r2SCAN+rVV10 predicts that Sr2MnO3 (#71) has a unit cell volume of 174.4 Å³ and a number of atoms in the cell of 12.

DFT-PBEsol gives LuZrNO2 (#51) a cell volume V (Z = 2) of 136.2 Å³ and a volume per atom of 13.62 Å³.

DFT-HSE06 gives La2P2SeS (#62) a unit cell volume of 573.6 Å³, a number of formula units Z of 4 and a volume per atom of 23.90 Å³.

DFT-r2SCAN gives Ba3Lu4O9 (#155) a conventional cell volume (hexagonal axes, Z = 3) of 775.7 Å³.

Stillinger-Weber (force field) gives ZnCdSSe (#6) a unit-cell volume (8 atoms) of 189.5 Å³.

LC-ωPBE predicts that Li2BaCaBi2 (#12) has a unit cell volume of 343.3 Å³ and a number of formula units Z of 2.

MACE-MPA-0 (machine-learned potential) predicts that Ti4TaNbMoAl9 (#47) has a cell volume V (Z = 1) of 255.8 Å³.

DFT-PBE gives TmCrO3 (Pnma) a unit cell volume (Z = 4) of 216.2 Å³.

DFT-HSE06 predicts that Ba3SrBe2As4 (#8) has a unit cell volume of 590.9 Å³ and a number of formula units Z of 2.

DFT-r2SCAN gives Sc2Hf3ZrAl6 (Imm2) a volume of the conventional unit cell of 453.5 Å³ and a number of formula units Z of 2.

DFT-PBEsol gives CrFe2Pt (#119) (remark: doubtful) a volume of the unit cell (Z = 2) of 97.74 Å³.

DFT-HSE06 gives Ca5Mg4V6O24 (#5) a unit-cell volume (Z = 2) of 1015 Å³.